Calculated properties

## HfZrCO in P4/mmm
DFT-r2SCAN results
entropy at 298.15 K: 93.76 J/(mol K)

## CaAg2Se2 in P-3m1
PET-OMAD-S (machine-learned potential) results
entropy at 298.15 K: 220.70 J/(mol K)

## BaAgP in P-6m2
DFT-r2SCAN results
entropy at 298.15 K: 121.62 J/(mol K)

## Pb3SSe2 in P-3m1
DFT-PBEsol results
entropy at 298.15 K: 290.82 J/(mol K)

## hcp Ca in P63/mmc
DFT-PBEsol results
entropy at 298.15 K: 42.65 J/(mol K)
experiment: Ca (fcc (A1), Fm-3m): standard entropy = 41.62 J/(mol K) (298 K)

## PtS in P42/mmc
DFT-r2SCAN results
entropy at 298.15 K: 55.82 J/(mol K)
experiment: standard entropy = 55.1 J/(mol K) (298 K)

## β-MoSi2 in P6222
DFT-r2SCAN results
entropy at 298.15 K: 59.61 J/(mol K)
experiment: MoSi2 (I4/mmm): standard entropy = 65.1 J/(mol K) (298 K)

## CuSiAsS in R3m
DFT-PBEsol results
entropy at 298.15 K: 110.72 J/(mol K)

## C40 WSi2
DFT-PBEsol results
entropy at 298.15 K: 67.11 J/(mol K)
experiment: WSi2 (tetragonal, I4/mmm): standard entropy = 64 J/(mol K) (298 K)

## AgCu2Al in P-6m2
DFT-r2SCAN results
entropy at 298.15 K: 137.24 J/(mol K)

## CaAl2As2 in R-3m
PET-OMAD-S (machine-learned potential) results
entropy at 298.15 K: 150.10 J/(mol K)

## HfTiB4 in P6/mmm
DFT-r2SCAN results
entropy at 298.15 K: 69.72 J/(mol K)

## TaTe4 in P4/mcc
DFT-PBEsol results
entropy at 298.15 K: 218.95 J/(mol K)

## SrCdO2 in R-3m
DFT-r2SCAN results
entropy at 298.15 K: 108.72 J/(mol K)

## MgAgP in P4/nmm
DFT-PBEsol results
entropy at 298.15 K: 104.04 J/(mol K)

## MgSO4 in I41/amd
DFT-PBEsol results
entropy at 298.15 K: 94.86 J/(mol K)
experiment: MgSO4 (orthorhombic): standard entropy = 91.6 J/(mol K) (298 K)